- BaIr2Ga5 [Immm, #71]: r2SCAN first-shell Ba bond distance (max.) 4.285 Å